First-principles data

crystal & space group & case & functional & remark & result & observed \\
\hline
Ni3InSn2 & P6/mmm & - & r2SCAN & - & formation energy relative to the convex hull 0.0 meV/atom; E_coh per atom 4.05 eV per atom; D(EF) 0.33 per eV per atom; Sommerfeld constant without mass enhancement 4.68 mJ/(mol K²); theoretical density 8.60 g/cm3; energy of formation including the spin-orbit interaction -0.240 eV per atom & - \\
InSn3 & Immm & - & r2SCAN & - & formation energy relative to the convex hull 89 meV/atom; E_coh per atom 2.96 eV per atom; D(EF) 0.41 per eV per atom; Sommerfeld constant without mass enhancement 3.92 mJ/(mol K²); theoretical density 7.19 g/cm3; energy of formation including the spin-orbit interaction 0.090 eV per atom & - \\
TaRh₉Sn₂ & P4/mmm, #123 & - & r2SCAN & - & formation energy relative to the convex hull 14 meV/atom; E_coh per atom 5.69 eV per atom; D(EF) 0.66 per eV per atom; Sommerfeld constant without mass enhancement 18.6 mJ/(mol K²); theoretical density 12.5 g/cm3; energy of formation including the spin-orbit interaction -0.404 eV per atom & - \\
LuNbOs2 & P4/mmm & - & r2SCAN & - & formation energy relative to the convex hull 0.0 meV/atom; E_coh per atom 7.14 eV per atom; D(EF) 0.18 per eV per atom; Sommerfeld constant without mass enhancement 1.72 mJ/(mol K²); theoretical density 15.67 g/cm3; energy of formation including the spin-orbit interaction -0.388 eV per atom & - \\
HfSeTe & F-43m & - & PBEsol & - & minimum optical phonon frequency ω_min at the Γ point (imaginary modes negative) 49.45 1/cm; αV/3 (300 K) 12.26 ppm/K; macroscopic Grüneisen parameter at 300 K 0.919; heat capacity at constant pressure (300 K) 73.17 J/(mol K); entropy at 298.15 K 124.53 J/(mol K) & - \\
Ba3Cu4P4 & P-3m1 & - & r2SCAN & - & formation energy relative to the convex hull 78 meV/atom; E_coh per atom 3.91 eV per atom; D(EF) 0.45 per eV per atom; Sommerfeld constant without mass enhancement 11.6 mJ/(mol K²); theoretical density 5.44 g/cm3 & - \\
Z-phase TaCrN & P4/nmm, #129 & +1.5% biaxial strain in the (001) plane, other dimensions held & PBEsol+DMFT & - & electronic specific heat coefficient 2.928 mJ/(mol K²) & - \\
ZrV₂N & Cmmm, #65 & - & PBEsol+DMFT & - & electronic specific heat coefficient 12.600 mJ/(mol K²) & - \\
ZrTiV₁₀ & C2/m, #12 & - & PBEsol+DMFT & - & electronic specific heat coefficient 70.90 mJ/(mol K²) & - \\
BaRhGa & P2₁3, #198 & - & r2SCAN & - & formation energy relative to the convex hull 59 meV/atom; E_coh per atom 4.03 eV per atom; D(EF) 0.58 per eV per atom; Sommerfeld constant without mass enhancement 4.08 mJ/(mol K²); theoretical density 6.57 g/cm3 & - \\
RuNbO4 & P-421m & (100) surface, 4.8 Å film & PBEsol+DMFT & - & electronic specific heat coefficient 8.754 mJ/(mol K²) & - \\
Ba8Sn2Bi & C2/m & - & r2SCAN & - & formation energy relative to the convex hull 59 meV/atom; E_coh per atom 2.92 eV per atom; D(EF) 0.30 per eV per atom; Sommerfeld constant without mass enhancement 7.7 mJ/(mol K²); theoretical density 4.80 g/cm3; energy of formation including the spin-orbit interaction -0.635 eV per atom & - \\
CdBr2 & R-3m & - & r2SCAN+rVV10 & - & phonon contribution to the entropy (T = 50 K) 25.5 J/(mol K); phonon contribution to the entropy (T = 100 K) 60.9 J/(mol K); phonon contribution to the entropy (T = 200 K) 107.4 J/(mol K); phonon contribution to the entropy (T = 298 K) 135.9 J/(mol K); phonon contribution to the entropy (T = 600 K) 187.8 J/(mol K); phonon contribution to the entropy (T = 1000 K) 225.9 J/(mol K) & CdBr2 (hexagonal): standard entropy 137.2 J/(mol K) (298 K) \\
Ca6MgIn5 & Cmmm & - & r2SCAN & - & formation energy relative to the convex hull 4 meV/atom; E_coh per atom 2.70 eV per atom; D(EF) 0.46 per eV per atom; Sommerfeld constant without mass enhancement 13.1 mJ/(mol K²); theoretical density 4.07 g/cm3 & - \\
Ba2NiPt4Ge3 & P-4m2 & - & r2SCAN & - & formation energy relative to the convex hull 102 meV/atom; E_coh per atom 4.98 eV per atom; D(EF) 0.53 per eV per atom; Sommerfeld constant without mass enhancement 12.4 mJ/(mol K²); theoretical density 10.82 g/cm3; energy of formation including the spin-orbit interaction -0.652 eV per atom & - \\
NiRhSb₆ & C2/m, #12 & - & r2SCAN+rVV10 & - & formation energy relative to the convex hull 27 meV/atom; E_coh per atom 3.71 eV per atom; D(EF) 0.36 per eV per atom; Sommerfeld constant without mass enhancement 6.88 mJ/(mol K²); theoretical density 7.57 g/cm3; energy of formation including the spin-orbit interaction -0.264 eV per atom & - \\
La₃ZnN & P4/mbm, #127 & - & r2SCAN+rVV10 & - & formation energy relative to the convex hull 38 meV/atom; E_coh per atom 4.61 eV per atom; D(EF) 0.81 per eV per atom; Sommerfeld constant without mass enhancement 9.60 mJ/(mol K²); theoretical density 6.45 g/cm3 & - \\
La2YAg2Al7 & R-3m & - & r2SCAN & - & formation energy relative to the convex hull 50 meV/atom; E_coh per atom 4.03 eV per atom; D(EF) 0.33 per eV per atom; Sommerfeld constant without mass enhancement 9.4 mJ/(mol K²); theoretical density 5.19 g/cm3 & - \\
brownmillerite Ca₂Fe₂O₅ & - & - & r2SCAN+U & - & phonon contribution to the entropy (T = 50 K) 9.0 J/(mol K); phonon contribution to the entropy (T = 100 K) 39.6 J/(mol K); phonon contribution to the entropy (T = 200 K) 116.1 J/(mol K); phonon contribution to the entropy (T = 298 K) 180.9 J/(mol K); phonon contribution to the entropy (T = 600 K) 319.5 J/(mol K); phonon contribution to the entropy (T = 1000 K) 429.3 J/(mol K) & standard entropy 189 J/(mol K) (298 K) \\
YCu₂In₃ & P6/mmm, #191 & - & r2SCAN & - & formation energy relative to the convex hull 150 meV/atom; E_coh per atom 3.39 eV per atom; D(EF) 0.33 per eV per atom; Sommerfeld constant without mass enhancement 4.62 mJ/(mol K²); theoretical density 7.60 g/cm3 & - \\
Cr₄GeS₈ & F4̄3m, #216 & - & r2SCAN & - & phonon contribution to the entropy (T = 50 K) 17 J/(mol K); phonon contribution to the entropy (T = 100 K) 74 J/(mol K); phonon contribution to the entropy (T = 200 K) 207 J/(mol K); phonon contribution to the entropy (T = 298 K) 313 J/(mol K); phonon contribution to the entropy (T = 600 K) 524 J/(mol K); phonon contribution to the entropy (T = 1000 K) 686 J/(mol K) & - \\
Sc₂Mn₂Fe₁₅ & R3̄m, #166 & - & r2SCAN & - & formation energy relative to the convex hull 86 meV/atom; E_coh per atom 4.41 eV per atom; D(EF) 0.69 per eV per atom; Sommerfeld constant without mass enhancement 30.8 mJ/(mol K²); theoretical density 6.74 g/cm3 & - \\
marcasite-type RuN₂ & - & at 9 GPa & PBEsol+DMFT & - & electronic specific heat coefficient 2.832 mJ/(mol K²) & - \\
Y3Ga11 & Immm & - & r2SCAN & - & formation energy relative to the convex hull 43 meV/atom; E_coh per atom 3.58 eV per atom; D(EF) 0.25 per eV per atom; Sommerfeld constant without mass enhancement 8.1 mJ/(mol K²); theoretical density 6.49 g/cm3 & - \\
Ti₄Rh₂In₅ & P2/m, #10 & - & r2SCAN & - & formation energy relative to the convex hull 27 meV/atom; E_coh per atom 4.23 eV per atom; D(EF) 0.38 per eV per atom; Sommerfeld constant without mass enhancement 9.8 mJ/(mol K²); theoretical density 7.83 g/cm3 & - \\
Co₂PtCu₂ & Pmma, #51 & - & r2SCAN+DMFT at 600 K with a fixed double counting & - & magnetic-ion contribution to the states at the poorer edge of the DMFT gap (0 if there is no gap or a wide band sets it) 0.00 %; electronic heat capacity coefficient by DMFT 32.0 mJ/(mol K²) & - \\
MgIr₃ & Imm2, #44 & - & r2SCAN & - & formation energy relative to the convex hull 0.0 meV/atom; E_coh per atom 6.05 eV per atom; D(EF) 0.43 per eV per atom; Sommerfeld constant without mass enhancement 4.04 mJ/(mol K²); theoretical density 17.34 g/cm3; energy of formation including the spin-orbit interaction -0.274 eV per atom & - \\
BiFe(BO₃)₂ & R3̄, #148 & - & r2SCAN+U & - & phonon contribution to the entropy (T = 50 K) 13 J/(mol K); phonon contribution to the entropy (T = 100 K) 46 J/(mol K); phonon contribution to the entropy (T = 200 K) 115 J/(mol K); phonon contribution to the entropy (T = 298 K) 173 J/(mol K); phonon contribution to the entropy (T = 600 K) 306 J/(mol K); phonon contribution to the entropy (T = 1000 K) 421 J/(mol K) & - \\
Nb₃AsTe₃ & P6₃/m, #176 & - & r2SCAN & - & CV at 50 K 53.2 J/(mol K); CV at 100 K 115.5 J/(mol K); CV at 200 K 155.4 J/(mol K); CV at 298 K 165.2 J/(mol K); CV at 600 K 172.2 J/(mol K); CV at 1000 K 173.6 J/(mol K) & - \\
Mg₃RhAg₂In₃ & P6̄2m, #189 & - & r2SCAN & - & formation energy relative to the convex hull 18 meV/atom; E_coh per atom 2.89 eV per atom; D(EF) 0.28 per eV per atom; Sommerfeld constant without mass enhancement 5.85 mJ/(mol K²); theoretical density 7.00 g/cm3 & - \\
Pt₇Ga₂Sn & I4/mmm, #139 & - & r2SCAN & - & formation energy relative to the convex hull 42 meV/atom; E_coh per atom 5.33 eV per atom; D(EF) 0.27 per eV per atom; Sommerfeld constant without mass enhancement 6.3 mJ/(mol K²); theoretical density 16.47 g/cm3; energy of formation including the spin-orbit interaction -0.418 eV per atom & - \\
amorphous B80C20 at 1.972 g/cm³ & - & - & r2SCAN+rVV10 & a learned potential made the glass & S_vib(300 K) 0.959 k_B per atom; zero-point vibrational energy (ZPVE) 121 meV/atom & - \\